Calculated properties

Within r²SCAN+rVV10, BeCsP (C2/m) is found to have a hole mass (along b) of 0.18 m_e and a hole mass (at 17° from the normal to the ab plane) of 20 m_e.
MgSbSe2Br (C2/m) was studied in r²SCAN+rVV10, where its hole mass (along b) equals 1.3 m_e, its hole mass (at 25° from [101]) equals 1.7 m_e and its hole mass (at 10° from [10−1]) equals 2.5 m_e.
Within r2SCAN, CdMg2IO6 (R3) is found to have a hole mass (in the ab plane) of 6.1 m_e and a hole mass (along c) of 36 m_e.
Te2Se (R3m) was studied in r²SCAN+rVV10, where its hole mass (in the ab plane) equals 0.37 m_e and its hole mass (along c) equals 0.52 m_e.
Na3VBO7P (P2_1/m) was studied in r²SCAN+U, where its hole mass (along b) equals 3.6 m_e.
AmPtSr2O6 (P2_1/c) was studied in r2SCAN, where its hole mass (along a) equals 1.7 m_e, its hole mass (along b) equals 2.5 m_e and its hole mass (normal to the ab plane) equals 14 m_e.
Within r2SCAN, VO5P (P2_1/c) is found to have a hole mass (at 8° from the normal to the bc plane) of 2.3 m_e, a hole mass (along b) of 3.1 m_e and a hole mass (at 8° from c) of 4.9 m_e.
Within r2SCAN, CrAl2InSe6 (C2/c) is found to have a hole mass (at 5° from a) of 0.81 m_e, a hole mass (along b) of 3.4 m_e and a hole mass (at 5° from the normal to the ab plane) of 4.7 m_e.
FeAgLaCaO6 (P1) was studied in r²SCAN+U, where its hole mass (at 8° from [101]) equals 1.3 m_e, its hole mass (at 14° from b) equals 1.4 m_e and its hole mass (at 19° from [1−1−1]) equals 7.6 m_e.
Within r2SCAN, Sc6CrO12 (R-3) is found to have a hole mass (in the ab plane) of 4.3 m_e and a hole mass (along c) of 2.3 m_e.
Within r2SCAN, Sc2Sr2O5 (P4/mmm) is found to have a hole mass (in the ab plane) of 0.89 m_e.
ScTm2Rb3Te6 (C2/m) was studied in r²SCAN+rVV10, where its hole mass (along a) equals 0.35 m_e, its hole mass (along b) equals 0.35 m_e and its hole mass (normal to the ab plane) equals 2.8 m_e.